1. LaNiCu [P-6m2, no. 187]: r2SCAN imaginary part of the dielectric constant due to interband transitions at 0.5 eV 51, imaginary part of the dielectric constant due to interband transitions at 0.75 eV 43, imaginary part of the dielectric constant due to interband transitions at 1 eV 31, imaginary part of the dielectric constant due to interband transitions at 1.25 eV 29, imaginary part of the dielectric constant due to interband transitions at 1.5 eV 30, imaginary part of the dielectric constant due to interband transitions at 2 eV 22
2. Mg5Ru [C2/m, no. 12], Mössbauer hyperfine parameters of 99Ru: r2SCAN Ru isomer shift δ (vs. Ru metal) -0.52 mm/s, eQV_zz(Ru) -0.35 mm/s, electric field gradient Vzz at Ru -4.47 ×10²¹ V/m², Ru quadrupolar asymmetry parameter ηQ 0.92
3. EuTiO3Br [C2/m, no. 12]: r2SCAN V/N 16.3 Å3/atom
4. C4H9ClO2S [P21/c, no. 14]: r²SCAN+rVV10 shifted to the HSE06 gap long-wavelength limit of the optical refractive index n∞ 1.65, electronic dielectric constant 2.74, optical constant n at 589 nm 1.67, long-wavelength Δn 0.078, Δn at 589 nm 0.081, Abbe's number 50